r2SCAN gives MgPb2S2Se in Immm, No. 71 a unit cell volume (Z = 2) of 294.8 Å³.
MACE-MPA-0 (machine-learned potential) predicts that scandium aluminate perovskite in Pnma, No. 62 has a volume of the unit cell (Z = 4) of 190.9 Å³.
PBEsol predicts that MnAl2 in P4/mmm has a unit cell volume of 46.76 Å³, a number of atoms in the cell of 3 and a volume per atom of 15.59 Å³.
PW91 gives ZnTlGaO4 in R3m, No. 160 a unit-cell volume (hexagonal axes, Z = 3) of 270.9 Å³.